DFT results

According to r2SCAN+rVV10, Ba2Sr4Bi3O2 (space group I4/mmm) (remark: metallic, and in good metals electrons carry most of the heat) has a bulk/shear modulus ratio of 2.19, a v_l of 3.21 km/s, a transverse acoustic velocity of 1.71 km/s, a Debye-averaged speed of sound of 1.91 km/s, a θ_D of 179 K and an amorphous limit of the lattice thermal conductivity of 0.36 W m-1 K-1.
According to r2SCAN with spin–orbit coupling, p-type carriers in LiBaSb (space group P63/mmc) (remark: The undoped crystal's own electrons and holes change the coefficient by 10 μV/K or more up to 10¹⁸ per cm³ at 900 K, and the second set's often at heavier doping and lower temperature too. Those values hang on the gap, and on giving electrons and holes the same relaxation time. r2SCAN usually makes a gap too narrow. HSE06 gives these bands a gap of 1.04 eV) has a thermopower S with 1e+18 carriers/cm³ at 900 K of 436 uV/K, a thermopower S with 1e+19 carriers/cm³ at 900 K of 363 uV/K, a thermopower S with 1e+20 carriers/cm³ at 900 K of 182 uV/K and a thermopower S with 1e+21 carriers/cm³ at 900 K of 63 uV/K.
At the r2SCAN with spin–orbit coupling level, p-type carriers in AgGaSeS (space group Cc) shows a thermopower S with 1e+18 carriers/cm³ at 900 K of 724 uV/K, a thermopower S with 1e+19 carriers/cm³ at 900 K of 534 uV/K, a thermopower S with 1e+20 carriers/cm³ at 900 K of 341 uV/K and a thermopower S with 1e+21 carriers/cm³ at 900 K of 170 uV/K.
At the DFT (r2SCAN) level, Sr2CoZnN (space group P4/mmm) shows a Curie-Weiss temperature θ_CW of -772 K and a magnon bandwidth of 556 meV.
At the DFT-PBEsol level, the (010) surface of K2Li2HfSe4 (space group C2/m) (6.0 Å film) shows a calculated smallest direct gap of 0.481 eV.
At the r2SCAN+rVV10 level, a Sr(K) center in K3NaFeCl6 (space group R-3c) (1 in 12) (remark: doubtful: the cells may differ in a second way, such as a distortion that only some of them made, so their differences needn't come from the stated change) shows a calculated max. energy gap near E_F of 1.598 eV and a calculated energy gap between occupied and unoccupied states of 0.000 eV.
According to r2SCAN+U, Ti2VO4 (space group Fdd2) (at 300 K) has a frequency ω at which the normalized cumulative κ_L reaches 50% of 88 cm-1 and a frequency ω at which the normalized cumulative κ_L reaches 90% of 236 cm-1.
At the r2SCAN+rVV10 level, C15H16N4O2 (space group Cc) shows a mean atomic volume of 9.5 Å³ per atom.
At the DFT (r2SCAN) level, the 193Ir Mössbauer effect in HfRhIrAl (space group F-43m) shows an Ir Mössbauer isomer shift with respect to iridium metal of 0.68 mm/s and an electric quadrupole splitting at the iridium nucleus of 0.00 mm/s.
At the DFT-PBEsol level, a Si(Ag) center in L12 Pt3Ag (1 in 8) shows an energy of substitution of -1.42 eV.
At the DFT (r2SCAN) level, Sr2Mg6Ga3 (space group P-62m) shows a wavelength at the reflectance minimum of 520 nm and a dip reflectivity R_dip of 48 %.
At the DFT (r2SCAN) level, Ni6IrPt (space group P4/mmm) shows a bare Drude plasma energy of 6.02 eV, a minimum unscreened plasma energy over polarizations of 5.83 eV, a −ε_1/ε_2 at 633 nm of 0.52, an absorptance averaged over the solar spectrum in the opaque limit of 27 %, a fraction of daylight transmitted by a 10-nm-thick film of 16 % and a spectral width of the hyperbolic regime of 0.00 eV.
According to DFT (r2SCAN), Hf2CoRh (space group Fm-3m) has a number of 5d electrons per hafnium atom in filled states of 3.0, a hafnium 5d band centre (filled states only, Fermi level at zero) of -2.91 eV, a number of 3d electrons per cobalt atom in filled states of 7.8, a cobalt 3d band centre (filled states only, Fermi level at zero) of -2.58 eV, a number of 4d electrons per rhodium atom in filled states of 8.2 and a rhodium 4d band centre (filled states only, Fermi level at zero) of -3.64 eV.
According to DFT (r2SCAN), the 119Sn Mössbauer spectrum of Yb2SnGe2 (space group P4/mbm) has a Sn isomer shift δ (vs. CaSnO3 or SnO2) of 2.28 mm/s, an electric quadrupole splitting at the tin nucleus of 1.59 mm/s, a principal component of the electric field gradient at the tin site of -19.1 ×10²¹ V/m² and a Sn-site field-gradient asymmetry parameter of 0.00.
According to r2SCAN shifted to the HSE06 gap, SrLa2SnO6 (space group R3) has a lowest photon energy with direct absorption coefficient α_dir ≥ 1 μm⁻¹ of 5.47 eV, a calculated absorption onset relative to the band gap of 0.38 eV, a lowest photon energy with direct absorption coefficient α_dir ≥ 10 μm⁻¹ of 5.87 eV, an α_direct at λ = 589 nm of 0.00 per μm and an ideal PCE at 0.5 μm absorber thickness (direct transitions only) of 0.0 %.
At the hybrid DFT (HSE06) level, C on N's site next to P on Si's site in beta-Si3N4 (space group P63/m) shows a metastable (0/-1) defect level above the top of the valence band of 5.41 eV, a metastable (0/-1) defect level below the bottom of the conduction band of 0.37 eV, a metastable (-1/-2) defect level above the top of the valence band of 4.21 eV and a metastable (-1/-2) defect level below the bottom of the conduction band of 1.56 eV.
According to DFT (r2SCAN), AgAu15In4 (space group P4/mmm) has a real relative permittivity (n² − k²) at 633 nm of -15 and an ε″(633 nm) of 8.7.
According to hybrid DFT (HSE06), BaAg2Se2 (space group C2/c) has a calculated energy gap of 1.93 eV.
At the hybrid DFT (HSE06) level, Cs2YUSe4 (space group P2/m) shows a calculated E_g (direct) of 0.81 eV.
At the DFT (r2SCAN) level, NaRu2P2 (space group I4/mmm) shows an interband ε_2 at 3 eV of 13 and an interband ε_2 at 5 eV of 9.5.
At the r2SCAN+rVV10 level, NiSnTe3 (space group P-1) shows a magnetization M of 0.00 μB/atom.
At the DFT (r2SCAN) level, Sc8P3S4 (space group C2/m) shows a G-modulus of 66.2 GPa, a modulus of elasticity in tension of 162 GPa, a negative ratio of transverse to axial strain of 0.22, a ρ of 3.39 g/cm3, a bulk modulus B of 97.0 GPa and a universal anisotropy factor A_U of 0.41.
At the HSE06 with spin–orbit coupling level, n-type conduction in Ba2LaAg5Se6 (space group C2/m) shows a peak relaxation-time-normalized power factor at 300 K of 5.3 ×10¹⁰ W/(m K² s), a peak relaxation-time-normalized power factor at 600 K of 11 ×10¹⁰ W/(m K² s) and a peak relaxation-time-normalized power factor at 900 K of 18 ×10¹⁰ W/(m K² s).
At the DFT (r2SCAN) level, NiAuAs2 (space group P-3m1) shows a DOS(E_F) of 0.38 per eV per atom.
According to DFT (r2SCAN), RhSnTe (space group P21/c) has an E_above_hull of 0.0 meV atom⁻¹, a crystal binding energy relative to isolated atoms of 4.18 eV atom⁻¹, a ρ of 8.55 g/cm3 and a heat of formation with spin-orbit effects included of -0.520 eV atom⁻¹.
According to DFT (r2SCAN), defect chalcopyrite CdIn2Te4 (space group I-4) has an ε_∞ of 8.21, a lowest Γ-point optical vibrational wavenumber of 47 cm-1, a maximum phonon frequency ω_max at Γ (with NAC) of 181 cm-1 and a largest principal static dielectric constant of 11.7.
At the r2SCAN+U level, Cs6Cr2O7 (space group P21/c) shows a one-dimensional r.m.s. amplitude of vibration of cesium atoms at 0 K of 0.047 Å, a one-dimensional r.m.s. amplitude of vibration of chromium atoms at 0 K of 0.043 Å and a one-dimensional r.m.s. amplitude of vibration of oxygen atoms at 0 K of 0.074 Å.
At the PET-OMAD-S (machine-learned potential) level, Mg2Ag2AsP (space group P4mm) (3 + 3 superlattice) shows a mean atomic volume of 17.9 Å³ per atom.
According to DFT (r2SCAN), Na3OI (space group Pm-3m) has a mean atomic volume of 20.3 Å³ per atom.
According to DFT (r2SCAN), CaSn2(OH)6 (space group R-3) has a ρ of 3.14 g/cm3, a decomposition energy (negative if stable) of 79 meV atom⁻¹ and a crystal binding energy relative to isolated atoms of 4.05 eV atom⁻¹.
At the DFT (r2SCAN) level, SrCdPF (space group P4/nmm) shows a ΔE(VB1–VB2) of 0.00 eV.
According to r2SCAN+U ΔSCF, scaled to measurement, Ca2Al2O5 (space group Ima2) has a predicted lowest Ce³⁺ 4f → 5d excitation energy of 3.53 eV.